1. GaSnF4 (#12), p-type conduction: r²SCAN + spin-orbit coupling Seebeck coefficient α for a doping density of 1e+18/cm³ at room temperature 739 uV/K, Seebeck coefficient α for a doping density of 1e+19/cm³ at room temperature 541 uV/K, Seebeck coefficient α for a doping density of 1e+20/cm³ at room temperature 341 uV/K, Seebeck coefficient α for a doping density of 1e+21/cm³ at room temperature 135 uV/K
2. ScPd4As2 (P42/mnm), (001) surface, 6.0 Å film: HSE06 theoretical electronic band gap 0.00 eV
3. Sr2PN (#8): PBEsol density of states N(E) averaged over approximately EF ± 0.4 eV 0.480 states/eV per atom, GH 15.84 GPa, Young's modulus E in the Hill approximation 41.24 GPa, highest phonon frequency at q = 0 for the cell used in the calculation 860.6 1/cm, VRH Poisson's ratio 0.301, longitudinal wave velocity of the polycrystalline aggregate 3.946 km/s
4. BClBrI (#11), +0.5% biaxial strain in the (010) plane: HSE06+D3 theoretical minimum direct band gap 4.721 eV